Within PBE+D3, CaCdCl₄ (C2/m, no. 12) is found to have a conventional cell volume of 317.0 Å³ and a number of atoms in the cell of 12. HfMnIrRh (F-43m) was studied in PET-OMat-S (machine-learned potential), where its volume of the unit cell equals 253.8 Å³, its number of atoms in the cell equals 16 and its volume per atom equals 15.86 Å³. Within r2SCAN+rVV10, Ga3OCl4 (P-1) is found to have a volume of the conventional unit cell of 377.0 Å³, a number of atoms in the cell of 16 and a volume per atom of 23.56 Å³. ZrTiS4 (C2/m) was studied in DFT-LDA, where its unit cell volume equals 229.7 Å³, its number of atoms in the cell equals 12 and its volume per atom equals 19.14 Å³. Within DFT-LDA, Ta₂WVO₈ (P2/m, no. 10) is found to have a volume of the conventional unit cell (12 atoms) of 129.7 Å³ and a volume per atom of 10.80 Å³. Within GFN1-xTB (tight binding), Cu₄CdHgBr₈ (Amm2, no. 38) is found to have a volume of the conventional unit cell of 783.5 Å³ and a number of atoms in the cell of 28. EuRhGeH (P4/nmm, no. 129) was studied in DFT (r2SCAN), where its unit-cell volume (8 atoms) equals 134.2 Å³. LaBiIn2O6 (Imm2) was studied in DFT (PBEsol), where its conventional cell volume equals 278.8 Å³ and its number of formula units Z equals 2. Zr₃CP (Cmcm, no. 63) was studied in DFT (r2SCAN), where its unit-cell volume equals 333.4 Å³ and its number of formula units Z equals 4. Within GFN1-xTB (tight binding), Al4P2AsSb (Pmm2) is found to have a unit cell volume (8 atoms) of 178.4 Å³. Within DFT (PBE), Sr2GaSbO6 (P21/c) is found to have a unit-cell volume of 253.8 Å³, a number of atoms in the cell of 20 and a volume per atom of 12.69 Å³. Within DFT (r2SCAN), MnVO₄ (Cmcm, no. 63) is found to have a volume of the conventional unit cell (Z = 4) of 284.6 Å³ and a volume per atom of 11.86 Å³. Within DFT (PBEsol), SnMo₃Se₈ (R-3, no. 148) is found to have a unit cell volume (hexagonal axes, Z = 3) of 740.6 Å³. Within DFT (r2SCAN), Sc₅BSn₃ (P6₃/mcm, no. 193) is found to have a unit cell volume of 380.6 Å³, a number of formula units Z of 2 and a volume per atom of 21.15 Å³. Within DFT (r2SCAN), LiTlSe₂ (P-4m2, no. 115) is found to have a unit cell volume (4 atoms) of 108.8 Å³. Within DFT (PBEsol), wurtzite AlP (P63mc) is found to have a unit-cell volume (Z = 2) of 81.87 Å³. Within revTPSS, AlGa₄As₅ (I-4, no. 82) is found to have a unit cell volume (20 atoms) of 457.4 Å³. MnPd₂Cu₃ (Fddd, no. 70) was studied in DFT (r2SCAN), where its unit cell volume (48 atoms) equals 635.5 Å³. Within DFT (r2SCAN), WAl₃ (C2/m, no. 12) is found to have a unit cell volume (32 atoms) of 478.7 Å³. Ta2Mo2CN3 (P3m1) was studied in DFT (r2SCAN), where its cell volume equals 84.58 Å³ and its number of atoms in the cell equals 8. Within r2SCAN+D3(BJ), CdBi2S4 (R-3m) is found to have a cell volume (hexagonal axes, Z = 3) of 510.1 Å³. vacancy-ordered double perovskite cesium hexabromoplatinate was studied in r2SCAN+rVV10, where its cell volume V equals 1187 Å³ and its number of formula units Z equals 4. Within DFT (r2SCAN), MgNb₂MoH₄ (P4/mmm, no. 123) is found to have a unit cell volume (8 atoms) of 82.80 Å³. Au₈Zn₂Al (C2/m, no. 12) was studied in DFT (PBEsol), where its cell volume V equals 357.2 Å³ and its number of atoms in the cell equals 22.